DFT results

## F-43m CdTe(110) on P21/c Pb2O3(100)
r2SCAN+rVV10 results
work of separation: 0.31 J/m²
shortest distance across: 2.27 Å
interface dipole: 1.02 eV

## cubic Na(110)/hexagonal WB2(0001) interface, lattice match 3
r2SCAN+rVV10 results
work of separation: 1.90 J/m²
shortest distance across: 2.58 Å
contact potential: -3.48 eV

## orthorhombic PtGe2(110)/hexagonal Mg(0001) interface
r2SCAN+rVV10 results
work of separation: 1.49 J/m²
shortest distance across: 2.65 Å
contact potential: 0.587 eV

## hexagonal Ti2AlC(0001)/cubic BAs(110) interface
r2SCAN+rVV10 results
remark: this method failed a lab check: work of separation
work of separation: 3.71 J/m²